Computed values

formula & space group & system & measured & theory & remark & result \\
\hline
BaIn$_2$Pd & #63 & - & - & DFT (r2SCAN) & - & theoretical bandgap 0.0 eV \\
CrIn$_2$O$_6$Sc & #146 & - & - & mBJ & - & electron effective mass m* 0.52 m0 \\
C$_{10}$H$_{14}$MgN$_4$O$_8$ & #2 & - & - & r²SCAN+rVV10 & - & C 2p PDOS per atom integrated over occupied states 2.6; normalized first moment of the occupied C 2p projected density of states about the VBM -4.87 eV; O 2p PDOS per atom integrated over occupied states 4.9; normalized first moment of the occupied O 2p projected density of states about the VBM -2.76 eV; N 2p PDOS per atom integrated over occupied states 3.4; normalized first moment of the occupied N 2p projected density of states about the VBM -3.83 eV \\
P-4m2 AlInP2(112) [zincblende (110)] on P-4m2 Si3Ge(112) [diamond structure (110)] & - & - & - & r²SCAN+rVV10 & not checked against measurements & valence-band edge of AlInP$_2$ above that of Si$_3$Ge -0.71 eV; conduction-band edge of AlInP$_2$ above that of Si$_3$Ge 0.64 eV \\
hexagonal Cs2NaFeF6 & R-3m & at 300 K & - & r²SCAN+U & - & κ$_{lat}$ 1.1 W/mK; monoisotopic lattice thermal conductivity 1.1 W/mK; κ$_{lat}$ (grain size 100 nm) 0.91 W/mK; lattice contribution to the thermal diffusivity 0.50 mm²/s; isochoric heat capacity Cv 2.15 MJ/(m³ K); anharmonic linewidth/frequency (heat-capacity-weighted, %) 5.7 \\
AgGa$_5$Mg$_4$ & #123 & (101) face, 8.9 Å thin film & - & DFT (PBEsol) & - & E$_{vac}$ − E$_F$ 3.9 eV \\
ZrSn2S3Se3 & P3m1 & As substituting for S (site 3 of 3), 1 in 12 & - & DFT-LDA & doubtful: it includes the strain energy of another functional's geometry & substitution energy 1.8 eV \\
AlCa$_2$Zn$_5$ & #63 & - & - & DFT (r2SCAN) & - & D(E$_F$) 0.50 per eV per atom \\
Ba4BiAsO & I4mm & electrons & - & HSE06 + SOC & - & Seebeck coefficient at 900 K and a carrier concentration of 1e+18 cm⁻³ -388 uV/K; Seebeck coefficient at 900 K and a carrier concentration of 1e+19 cm⁻³ -306 uV/K; Seebeck coefficient at 900 K and a carrier concentration of 1e+20 cm⁻³ -142 uV/K \\
HfRh4Zn2In & P4/mmm & - & - & DFT (r2SCAN) & - & imaginary dielectric function ε$_2$ (interband only) at 0.5 eV 24; imaginary dielectric function ε$_2$ (interband only) at 0.75 eV 24; imaginary dielectric function ε$_2$ (interband only) at 1 eV 25; imaginary dielectric function ε$_2$ (interband only) at 1.25 eV 25; imaginary dielectric function ε$_2$ (interband only) at 1.5 eV 25; imaginary dielectric function ε$_2$ (interband only) at 2 eV 21 \\
Nb3B4 & C2/m & F substituting for B (9-fold site), 1 in 20 & - & DFT (PBEsol) & - & DOS within ~0.4 eV of E$_F$ 0.300 states/eV per atom \\
Cu$_2$Te$_4$W & #121 & - & - & r²SCAN and r²SCAN+rVV10 & - & ε$_∞$ 10.6; ε$_0$ − ε$_∞$ 0.45; refractive index (RI) 3.25; birefringence δ 0.254; optical reflectivity at photon energies below E$_g$ 0.280; electronic part of the polarisability (α$_{el}$) 35.4 Å³ per formula unit \\
SiTeS & P21/c & interstitial Al & - & r²SCAN+rVV10, against HSE06's band edges & - & donor level below the CBM 1.19 eV; acceptor level above the VBM 1.48 eV; min(E$_T$ − E$_V$, E$_C$ − E$_T$) for the deepest defect level 1.19 eV \\
C9H10Br2N2O3 & P-1 & - & - & r²SCAN+rVV10 & - & shear modulus of elasticity 4.1 GPa; modulus of elasticity 11.1 GPa; Poisson's ratio (μ) 0.35; crystallographic density D$_x$ 2.07 g/cm3; hydrostatic bulk modulus 11.1 GPa; universal anisotropy factor A$_U$ 6.6 \\
Al (111)–rutile-structured SiO$_2$ (100) interface & - & - & Al on SiO2 (amorphous): Schottky barrier for electrons = 3.2 eV (film, 300 K, photoelectric threshold, metal into oxide, internal photoemission) & r²SCAN+rVV10 with HSE06 band edges & - & Schottky barrier to the conduction band 2.08 eV \\
Al$_2$PbS$_4$ & #97 & - & - & hybrid DFT (HSE06) & - & formation energy per atom -1.0 eV atom⁻¹ \\